First-principles data

Within r2SCAN meta-GGA, cubic Li₄Mg₁₂ZrAl₁₂ [I4̄3m] is found to have a density of 2.21 g/cm³, an energy above competing phases of 25 meV/atom, a cohesive energy of 2.72 eV/atom and a states at Fermi level of 0.30 per eV per atom.
Within DFT (PBEsol), trigonal AgAlS₂ [P3m1] (uniaxially strained by +1.5% along [0001]) is found to have a mean transverse strain of -0.443 %.